Simulation summary

Within r2SCAN + spin-orbit coupling, ordered Sr0.25Ca0.75Te (Cmmm, no. 65) is found to have an undoped electrical conductivity over relaxation time at 900 K of 0.00024 ×10¹⁸ per Ω m s.
Ca2 N1 Sb1 Sr1 (P4/mmm, no. 123) was studied in HSE06 + spin-orbit coupling, where its undoped electrical conductivity over relaxation time along the a axis at 600 K equals 0.00085 ×10¹⁸ per Ω m s, its undoped electrical conductivity over relaxation time along the a axis at 900 K equals 0.025 ×10¹⁸ per Ω m s, its σcc/τ at zero doping and T = 600 K equals 0.0011 ×10¹⁸ per Ω m s and its σcc/τ at zero doping and T = 900 K equals 0.033 ×10¹⁸ per Ω m s.
Within r2SCAN + spin-orbit coupling, Ir4 Si5 (P21/m, no. 11) (remark: The undoped crystal's own electrons and holes change the coefficient by 10 μV/K or more up to 10²¹ per cm³ at 300 K, up to 10²¹ at 600 K and up to 10²¹ at 900 K, and the second set's often at heavier doping and lower temperature too. Those values, of which some even have their sign reversed, hang on the overlap, and on giving electrons and holes the same relaxation time. HSE06 gives these bands no gap) is found to have a relaxation-time-normalized electrical conductivity of the undoped crystal along its most conductive axis at room temperature of 500 ×10¹⁸ per Ω m s, a relaxation-time-normalized electrical conductivity of the undoped crystal along its most conductive axis at 600 K of 500 ×10¹⁸ per Ω m s, a relaxation-time-normalized electrical conductivity of the undoped crystal along its most conductive axis at 900 K of 490 ×10¹⁸ per Ω m s, a σ2/τ (undoped, 300 K) of 140 ×10¹⁸ per Ω m s, a σ2/τ (undoped, 600 K) of 140 ×10¹⁸ per Ω m s and a σ2/τ (undoped, 900 K) of 140 ×10¹⁸ per Ω m s.
Within r2SCAN + spin-orbit coupling, Cu1 In1 O3 S1 Sr2 (P4/nmm, no. 129) (remark: The undoped crystal's own electrons and holes change the coefficient by 10 μV/K or more up to 10¹⁸ per cm³ at 900 K, and the second set's often at heavier doping and lower temperature too. Those values hang on the gap, and on giving electrons and holes the same relaxation time. r2SCAN usually makes a gap too narrow. HSE06 gives these bands a gap of 2.00 eV) is found to have an undoped electrical conductivity over relaxation time along the a axis at 600 K of 7.9e-05 ×10¹⁸ per Ω m s, an undoped electrical conductivity over relaxation time along the a axis at 900 K of 0.0061 ×10¹⁸ per Ω m s, a σcc/τ at zero doping and T = 600 K of 4.5e-05 ×10¹⁸ per Ω m s and a σcc/τ at zero doping and T = 900 K of 0.0032 ×10¹⁸ per Ω m s.